Calculated properties

PBEsol+DMFT predicts that Sn2TiTe2Se4 (C2/m) has an electronic heat capacity coefficient γ of 13.824 mJ/(mol K²).
PBEsol+DMFT predicts that Mo2H (I41/amd) has an electronic heat capacity coefficient γ of 5.859 mJ/(mol K²).
PBEsol+DMFT gives tetragonal In$_{3}$Nb (I4/mmm) an electronic heat capacity coefficient γ of 2.348 mJ/(mol K²).
PBEsol+DMFT gives tetragonal Co$_{5}$NbTi$_{4}$ (P4/mmm) (P = 8 GPa) an electronic heat capacity coefficient γ of 45.00 mJ/(mol K²).
PBEsol+DMFT predicts that tetragonal triniobium aluminide (Nb3Al) (P4/mmm) (strained +1.5% in shear between [110] and [001]) has an electronic heat capacity coefficient γ of 7.508 mJ/(mol K²). When unstrained Nb3Al (Pm-3n) is measured, the Sommerfeld coefficient is 30.128 mJ/(mol K²) (annealed at 700 C).
PBEsol+DMFT predicts that trigonal Ni$_{2}$LaMgSb$_{2}$ (P-3m1) (at the lattice parameters of MgLaNi$_{2}$As$_{2}$) has an electronic heat capacity coefficient γ of 6.900 mJ/(mol K²).
PBEsol+DMFT predicts that the (110) surface of MgHfNiZn (F-43m) (4.4 Å film) has an electronic heat capacity coefficient γ of 9.356 mJ/(mol K²).
PBEsol+DMFT predicts that orthorhombic Al$_{4}$Pt$_{2}$WTi (Pmm2) (biaxially strained by -3% in the (001) plane) has an electronic heat capacity coefficient γ of 9.312 mJ/(mol K²).
PBEsol+DMFT gives delta-Ni$_{2}$Al$_{3}$ (P-3m1) (uniaxial strain ∥ [11-20]: -1%) an electronic heat capacity coefficient γ of 3.335 mJ/(mol K²).
PBEsol+DMFT predicts that orthorhombic PtNiCo$_{2}$La$_{2}$ (Imm2) has an electronic heat capacity coefficient γ of 30.222 mJ/(mol K²).
PBEsol+DMFT predicts that tetragonal InTi$_{2}$ScN (P4/mmm) has an electronic heat capacity coefficient γ of 15.325 mJ/(mol K²).
PBEsol+DMFT predicts that a (100)-oriented tetragonal Co$_{2}$HfB$_{2}$ surface (I4/mmm) (3.4 Å thick layer) has an electronic heat capacity coefficient γ of 10.645 mJ/(mol K²).
PBEsol+DMFT gives TaNbAl6 (P4/mmm) (1 + 1 superlattice) (remark: doubtful: the result may have an error that comes from the set-up or the analysis) an electronic heat capacity coefficient γ of 3.112 mJ/(mol K²).
PBEsol+DMFT predicts that monoclinic In$_{3}$Ni$_{7}$ (C2/m) has an electronic heat capacity coefficient γ of 19.53 mJ/(mol K²).
PBEsol+DMFT predicts that orthorhombic AlIrCoTi (Pmmm) (at the lattice parameters of TiCoNiAl) has an electronic heat capacity coefficient γ of 10.636 mJ/(mol K²).
PBEsol+DMFT gives cubic titanium phosphide (TiP) (Fm-3m) an electronic heat capacity coefficient γ of 3.656 mJ/(mol K²).